r²SCAN run on Pd4TiHf2As4 (Pm) finished: elastic constant (C44) = 53.9 GPa, elastic constant (C55) = 52.3 GPa, elastic constant (C66) = 69.8 GPa, elastic constant (C15) = 0.7 GPa, elastic constant (C25) = 2.0 GPa, elastic constant (C35) = 5.9 GPa
r²SCAN run on MgPdF6 (R-3) finished: elastic constant (C15) = -1.7 GPa
r²SCAN+rVV10 run on BiCsCl14 (P1) finished: elastic constant (C11) = 12.5 GPa, elastic constant (C12) = 6.1 GPa, elastic constant (C13) = 6.9 GPa, elastic constant (C22) = 17.6 GPa, elastic constant (C23) = 6.1 GPa, elastic constant (C33) = 10.2 GPa
r²SCAN run on W4Ta3 (I4/mmm) finished: elastic constant (C11) = 443 GPa, elastic constant (C12) = 185 GPa, elastic constant (C13) = 182 GPa, elastic constant (C33) = 398 GPa, elastic constant (C44) = 107 GPa, elastic constant (C66) = 108 GPa
r²SCAN run on Ag6GeF12 (R-3) finished: elastic constant (C15) = -1.3 GPa
r²SCAN run on Rh2La3 (R-3) finished: elastic constant (C15) = 2.9 GPa
r²SCAN run on ZrCu2Ca2S5 (C2/m) finished: elastic constant (C11) = 111 GPa, elastic constant (C12) = 42.6 GPa, elastic constant (C13) = 45.8 GPa, elastic constant (C22) = 160 GPa, elastic constant (C23) = 33.1 GPa, elastic constant (C33) = 84.4 GPa
r²SCAN run on Zn3Pt2Zr2 (C2/m) finished: elastic constant (C44) = 84.2 GPa, elastic constant (C55) = 65.5 GPa, elastic constant (C66) = 57.2 GPa, elastic constant (C15) = -2.2 GPa, elastic constant (C25) = -3.4 GPa, elastic constant (C35) = 16.5 GPa
r²SCAN run on MnCo3N4 (I-42m) finished: elastic constant (C11) = 209 GPa, elastic constant (C12) = 132 GPa, elastic constant (C13) = 124 GPa, elastic constant (C33) = 233 GPa, elastic constant (C44) = 81.2 GPa, elastic constant (C66) = 83.9 GPa
r²SCAN+rVV10 run on Y3AuSe2 (Immm) finished: elastic constant (C11) = 129 GPa, elastic constant (C12) = 27.3 GPa, elastic constant (C13) = 74.0 GPa, elastic constant (C22) = 173 GPa, elastic constant (C23) = 32.6 GPa, elastic constant (C33) = 125 GPa
r²SCAN run on Pd5SrGe2 (Immm) finished: elastic constant (C44) = 30.2 GPa, elastic constant (C55) = 63.1 GPa, elastic constant (C66) = 44.4 GPa
r²SCAN run on RuCoLa4 (P21/c) finished: elastic constant (C44) = 15.8 GPa, elastic constant (C55) = 14.6 GPa, elastic constant (C66) = 16.0 GPa, elastic constant (C15) = 6.0 GPa, elastic constant (C25) = 2.5 GPa, elastic constant (C35) = 0.2 GPa